DFT results

- CsTlCo2Br6 [C2/c]: r2SCAN+U+rVV10 antiferromagnetic transition temperature 7.7 K, magnetic transition temperature (MFA) 44 K, T$_{CW}$ -48 K
- monoclinic NiB$_2$O$_4$ (nickel(II) metaborate) [C2/c]: r2SCAN+U antiferromagnetic transition temperature 17 K, magnetic transition temperature (MFA) 26 K, T$_{CW}$ -26 K, magnon band width 8.6 meV, spin-wave velocity along the fastest direction 4.8 km s⁻¹, velocity of the slowest spin waves 0.95 km s⁻¹